First-principles data

We ran DFT (r2SCAN) on monoclinic Ag2CrV2S6 (space group C2/m) and found that its calculated min. direct gap is 0.28 eV.
We ran r2SCAN+rVV10 on rhombohedral Y2SbTe (space group R3m) and found that its interband ε_2 at 0.5 eV is 0.01, its interband ε_2 at 0.75 eV is 1.9, its interband ε_2 at 1 eV is 8.2, its interband ε_2 at 1.25 eV is 14, its interband ε_2 at 1.5 eV is 11 and its interband ε_2 at 2 eV is 5.4.
We ran DFT (r2SCAN) on rhombohedral Sn3PS4F3 (space group R3) and found that its C11 is 12.2 GPa, its C12 is 6.7 GPa, its C13 is 6.3 GPa, its C33 is 37.3 GPa, its C44 is 8.6 GPa and its C14 is -0.9 GPa.
We ran WC on chalcopyrite MgSiN2 (space group I-42d) and found that its hole effective mass m_h* harmonically averaged over directions is 1.433 m_e.